At the r²SCAN level, rhombohedral Ag6SeO6 in R-3 shows a unit cell volume (hexagonal axes) of 534.3 Å³, a number of formula units Z of 3 and a volume per atom of 13.70 Å³.
At the rMS-RPBEl level, rhombohedral potassium rubidium yttrium iodide (KRb2YI6) in R-3 shows a unit cell volume (hexagonal axes) of 1677 Å³, a number of formula units Z of 3 and a volume per atom of 55.91 Å³.
At the r²SCAN level, trigonal Mo4N2H in P-3m1 shows a unit cell volume of 73.22 Å³, a number of atoms in the cell of 7 and a volume per atom of 10.46 Å³.
According to r²SCAN, Ir3P2 in P-4m2 has a unit cell volume (Z = 1) of 72.00 Å³ and a volume per atom of 14.40 Å³.
At the PET-OMAD-S (machine-learned potential) level, B2 RhAl in Pm-3m shows a unit cell volume of 26.19 Å³ and a number of formula units Z of 1.
At the r²SCAN level, SrYAl2Ga2 in Imm2 shows a cell volume V (Z = 2) of 253.2 Å³ and a volume per atom of 21.10 Å³.
At the r²SCAN level, rhombohedral bismuth cobalt selenide (BiCoSe2) in R-3m shows a conventional cell volume (hexagonal axes, Z = 3) of 270.6 Å³.
According to r²SCAN, monoclinic intermetallic IrNi5 in C2/m (remark: doubtful) has a conventional cell volume (12 atoms) of 135.5 Å³ and a volume per atom of 11.29 Å³.
At the r²SCAN level, CsRbV2N4 in F-43m shows a conventional cell volume of 569.5 Å³ and a number of formula units Z of 4.
At the PET-OMat-S (machine-learned potential) level, monoclinic nickel copper tin antimonide (Ni2Cu4SnSb7) in Pm shows a conventional cell volume of 290.4 Å³ and a number of formula units Z of 1.
According to r²SCAN, Cd3Mg2SeTe4 in I-4m2 has a unit cell volume of 660.1 Å³ and a number of formula units Z of 2.
According to PET-OMat-S (machine-learned potential), monoclinic Si2SeS3 in C2 has a volume of the conventional unit cell (12 atoms) of 293.3 Å³.